Calculated properties

| Compound | Space group | System | Method | Remark | Result | lab value |
|---|---|---|---|---|---|---|
| Nb$_{3}$In | Pm$\bar{3}$n | - | optB88-vdW | - | near-Fermi-level density of states (DOS, window half-width ≈ 0.2 eV) 1.593 states/eV per atom | - |
| Mg2FeGa3 | Cmcm | (110) surface, 9.0 Å film | DFT (r2SCAN) | - | near-Fermi-level density of states (DOS, window half-width ≈ 0.2 eV) 0.345 states/eV per atom; spin polarization near the Fermi level -20.08 %; maximum atom-resolved spin moment 2.652 μB | - |
| Ni$_{4}$Au$_{3}$(100) slab | I4/mmm | 6.9 Å film | hybrid DFT (HSE06) | doubtful: the cells may be in different spin or electronic states, so their differences needn't come from the stated change | near-Fermi-level density of states (DOS, window half-width ≈ 0.2 eV) 0.248 states/eV per atom; spin polarization near the Fermi level -14.02 %; maximum atom-resolved spin moment 1.208 μB | - |
| Mg5RhZn | P4/mmm | - | DFT (PBEsol) | - | near-Fermi-level density of states (DOS, window half-width ≈ 0.2 eV) 0.427 states/eV per atom; Voigt–Reuss–Hill shear modulus 26.68 GPa; VRH-averaged elastic modulus E 68.91 GPa; elastic constant C$_{11}$ 103.9 GPa; elastic constant C$_{12}$ 19.89 GPa; elastic constant C$_{13}$ 45.49 GPa | - |
| Ru$_{7}$Co | Fm$\bar{3}$m | +0.8% biaxial strain in the (001) plane | hybrid DFT (HSE06) | - | near-Fermi-level density of states (DOS, window half-width ≈ 0.2 eV) 0.798 states/eV per atom; strain energy 3.154 meV atom⁻¹; average in-plane normal stress (+ tensile, − compressive) 4.727 GPa | - |
| TaIr3Al2 | P4/mmm | - | DFT (PBEsol) | - | near-Fermi-level density of states (DOS, window half-width ≈ 0.2 eV) 0.270 states/eV per atom; Voigt–Reuss–Hill shear modulus 141.7 GPa; VRH-averaged elastic modulus E 361.0 GPa; elastic constant C$_{11}$ 465.5 GPa; elastic constant C$_{12}$ 146.8 GPa; elastic constant C$_{13}$ 191.2 GPa | - |
| Sc$_{3}$C$_{2}$ | R$\bar{3}$m | - | revTPSS | - | near-Fermi-level density of states (DOS, window half-width ≈ 0.2 eV) 0.347 states/eV per atom | - |
| trimanganese silicide (Mn$_{3}$Si) | Pm$\bar{3}$n | - | PBEsol+SOC | - | near-Fermi-level density of states (DOS, window half-width ≈ 0.2 eV) 1.391 states/eV per atom; maximum atom-resolved spin moment 0.566 μB; largest magnitude of the atomic orbital moment μ$_{L}$ 0.009 μB | Mn3Si (DO3, Fm-3m): ordered moment = 0.19 μB (for Mn, A,C site) |